First-principles data

Calculations on GaNi8 (space group I4/mmm, No. 139) with DFT (PBEsol) yield a K0 of 221 GPa.
Calculations on ZnCaO2 (space group Pmmn, No. 59) (+2.4% biaxial strain in the (001) plane, other dimensions held) with HSE06@PBE yield a theoretical smallest valence-to-conduction band gap at the same k-point of 4.230 eV.
With r2SCAN+rVV10 shifted to the HSE06 gap, we obtain for Eu2SiSe4 (space group P21/m) a refractive index along the b axis at 589 nm of 2.51, a refractive index at 589 nm normal to the bc plane of 2.63 and a c-axis refractive index at 589 nm of 2.83.
With hybrid DFT (HSE06), we obtain for AuLaTe2 (space group P-421m, No. 113) a theoretical smallest direct band-gap energy Eg,dir of 1.00 eV, a theoretical energy gap including spin-orbit interaction of 0.76 eV and a theoretical Eg^dir (with SOC) of 0.76 eV.
With hybrid DFT (HSE06), we obtain for C9H20ClO3PV (space group P-1, No. 2) a theoretical smallest direct band-gap energy Eg,dir of 4.53 eV.
Calculations on LaVOTe2 (space group C2/m) with DFT (r2SCAN) yield a total spin moment (SOC included) of 2.23 μB per formula unit.
Calculations on AlCr2Ti (space group Fm-3m, No. 225) (j: 0.35, double counting: fixed, bands: r2scan, kelvin: 600) with r2SCAN+DMFT at 600 K with J = 0.35 eV and a fixed double counting, paramagnetic yield a paramagnetic DMFT band gap of 0.0 eV, a maximum single-axis long-lived local moment of the paramagnetic phase from DMFT of 0.73 μB and a largest unscreened (instantaneous) local moment along one axis within DMFT of 1.97 μB.
With DFT-LDA, we obtain for ordered Al0.5In0.5N (space group P-4m2, No. 115) an E_mix (ref. AlN and InN, both F-43m) of 52.62 meV/atom.
Calculations on Ce(001) on top of ZrO2-terminated BaZrO3(001) (cubic perovskite type) with r2SCAN+rVV10 yield a film–substrate separation of 2.09 angstrom.
With r2SCAN+U, we obtain for W3Zn3O8 (space group Cm, No. 8) a crystal density of 9.23 g/cm³ and an energy above the convex hull of competing phases of 119 meV/atom.
With DFT (r2SCAN), we obtain for PdPtIn2 (space group P4/mmm) a Pd 4d orbital occupancy per atom of 9.4, a palladium 4d band centre (filled states only, Fermi level at zero) of -3.35 eV, a Pt 5d orbital occupancy per atom of 9.1, a platinum 5d band centre (filled states only, Fermi level at zero) of -3.46 eV, an In 5s orbital occupancy per atom of 1.0 and an indium 5s band centre (filled states only, Fermi level at zero) of -7.04 eV.
With r2SCAN+rVV10, we obtain for Tl3ScPu3S8 (space group R-3m) a size of the spin moment per plutonium atom with spin-orbit interaction included of 4.30 μB.